Computed values

ZrGa3O6 (C2/m) / r2SCAN / total magnetic moment per formula unit: 0.00 μ_B
calcite-type vanadium borate / r2SCAN+rVV10 / magnetic moment: 2.0 μB per formula unit
Cu2Ni3Co (P-3m1) / HSE06 / magnetic moment: 4.12 μB/formula unit
VPbS3 (P63/mmc) / PBE (remark: another spin order may be lower) / magnetic moment: 0.53 μB per formula unit
CoCrAs (P4/nmm) / PBE (remark: other calculations of this phase find no net moment) / magnetic moment per formula unit: 2.21 μB
ZrCu2Te3 (C2/m) / r2SCAN+rVV10 / total spin moment: 0.00 μB/formula unit
t-zirconia / r2SCAN / total magnetic moment per formula unit: 0.00 μB
BeCa2N2 (I4/mmm) / r2SCAN / total spin moment: 0.00 μB per formula unit
gallium niobate (C2/m) / r2SCANh / total magnetic moment: 0.00 μB per formula unit
TiCaBr5 (C2/c) / LDA (remark: another spin order may be lower) / magnetic moment: 1.00 μB per formula unit
VRhTe4 (P2/m) / r2SCAN+rVV10 / magnetic moment: 0.00 μB/formula unit
ZnCu2SiO4 (C222) / HSE06 / magnetic moment per formula unit: 0.00 μB
MoAl2SbO8 (Cmmm) / r2SCAN (remark: not the ground state) / magnetic moment: 1.00 μB/formula unit
CoAu3 (I4/mmm) / r2SCAN (remark: not the ground state) / total spin moment per formula unit: 2.18 μB
FeSbS3 (Pm) / r2SCAN+rVV10 / magnetic moment: 0.00 μB per formula unit
Cu2CeCs3Br9 (P-3m1) / r2SCAN+rVV10 / magnetic moment: 1.55 μB per formula unit
WAlLa2N5 (P212121) / r2SCAN / net magnetic moment: 0.00 μB per formula unit
InAuCaO4 (C2/c) / r2SCAN / net magnetic moment: 0.00 μB/formula unit
Mn7NaO7F (P3m1) / r2SCAN (remark: not the ground state) / total spin moment: 35.00 μB/formula unit
PdBa3As (P21/c) / r2SCAN+rVV10 / total magnetic moment per formula unit: 0.74 μ_B
NbCrInO7 (Pca21) / r2SCAN+rVV10 / magnetic moment: 0.00 μB/formula unit
Fe3ZrSi2 (C2/m) / r2SCAN / total magnetic moment: 0.00 μB per formula unit
CrSeI (Pmmn) / r2SCAN / total spin moment: 3.0 μB per formula unit
ZrCrAgTe4 (P2/m) / PBE (remark: another spin order may be lower) / magnetic moment: 2.97 μB per formula unit
V5Cs2O13 (I4mm) / r2SCAN / net magnetic moment: 0.00 μB/formula unit
FeCo2Ga4 (I4/mmm) / PBEsol / net magnetic moment: 0.26 μB per formula unit
rubidium aluminate (I-42d) / r2SCAN / magnetic moment: 0.00 μB/formula unit
CsLiTl2F6 (F-43m) / r2SCAN / net moment per formula unit: 0.00 μB
RhMnLaSrO6 (R3) / r2SCAN+U / total spin moment: 3.0 μB/formula unit
FeScGe (P-62m) / LDA (remark: other calculations of this phase find no net moment) / total spin moment: 1.56 μB/formula unit
PdK3O2 (C2/m) / r2SCAN (remark: the magnetic order is undecided) / magnetic moment: 0.00 μB per formula unit
Ni2PdMn3Fe6 (P4/mmm) / PBEsol (remark: doubtful; another spin order may be lower) / magnetic moment: 8.83 μB per formula unit